DFT results

Ga2Al2PSbAs2 (space group Fmm2)
functional: r2SCAN meta-GGA
mean distance from Sb to its 4 nearest neighbours: 2.621 Å